Sc4Zr3O12 in No. 146, (3-1-21) face
functional: r2SCAN
surface energy: 1.15 J/m²

Fe3Co2Pd in No. 123, (110) face, t_film = 5.8 Å
functional: SevenNet-0 (machine-learned potential)
surface energy: 1.94 J/m²

NbSe in No. 166, (10-11) face
functional: r2SCAN
remark: perhaps lowered by a distortion
surface energy: 0.70 J/m²

cristobalite-like GeSe2 in No. 122, (101) face
functional: r2SCAN+rVV10
surface energy: 0.55 J/m²

Y4GeSi3O14 in Pm, (010) surface
functional: r2SCAN
surface energy: 1.88 J/m²

In2AsP in No. 115, (111) face
functional: r2SCAN
surface energy: 0.83 J/m²

GaGeCN in No. 160, (01-18) face
functional: r2SCAN
surface energy: 2.35 J/m²

SrCaPtAl in No. 160, (11-20) face, t_film = 12.9 Å
functional: TM
remark: doubtful: it includes the strain energy of another functional's geometry
surface energy: 0.87 J/m²

FeCr2S4 in No. 12, (20-1) face, S-terminated, with Cr beneath
functional: r2SCAN
surface energy: 0.55 J/m²

CoPO3F·3H2O in P-1, (101) surface, ending in O over FH
functional: r2SCAN+U+rVV10
surface energy: 0.39 J/m²

BiInTe in No. 62, (301) face
functional: r2SCAN+rVV10
remark: perhaps lowered by a distortion
surface energy: 0.49 J/m²

MnTcO3 in No. 161, (0001) face
functional: r2SCAN
remark: may be polar
surface energy: 1.48 J/m²